compound; symmetry; method; remark; result
MgCdZn2S4; R3m; DFT (r2SCAN); -; "unit cell volume (hexagonal axes) 521.5 Å³; number of formula units Z 3"
ThFe4As12; Im-3; DFT (r2SCAN); -; "cell volume V 567.1 Å³; number of formula units Z 2; volume per atom 16.68 Å³"
Na4Mg2SeS3; P1; SevenNet-l3i5 (machine-learned potential); -; unit cell volume (20 atoms) 521.6 Å³
AlSb (aluminium antimonide); Cm; DFT-PBEsol; -; "unit cell volume (Z = 6) 292.2 Å³; volume per atom 24.35 Å³"
C4N4O4Sn; P2_1/c; PET-MAD-S 1.6+D3(BJ) (machine-learned potential); -; "volume of the conventional unit cell 736.4 Å³; number of atoms in the cell 52"
antiperovskite Sr3PbO; Pm-3m; PBE+D3(BJ); -; "unit cell volume (5 atoms) 136.0 Å³; volume per atom 27.19 Å³"
Hg3Zn3Te5Se; P31m; PET-MAD-S 1.6 (machine-learned potential); -; "volume of the unit cell (Z = 1) 370.4 Å³; volume per atom 30.86 Å³"
Y2MgSe4; Pnma; r2SCAN+rVV10; -; "conventional cell volume 777.6 Å³; number of formula units Z 4"
Cm3P2S; Immm; DFT (r2SCAN); -; "volume of the conventional unit cell (12 atoms) 283.6 Å³; volume per atom 23.63 Å³"
KH2I; Pmmn; SevenNet-l3i5+D3(BJ) (machine-learned potential); doubtful: it relaxed to a cell whose proportions differ from the given one's by over 8%; unit cell volume (8 atoms) 244.8 Å³
Nb4W3; C2/m; PET-MAD-S 1.6 (machine-learned potential); -; volume of the conventional unit cell (14 atoms) 240.7 Å³
PdPtI4; C2/c; r2SCAN+rVV10; -; unit cell volume (Z = 4) 763.9 Å³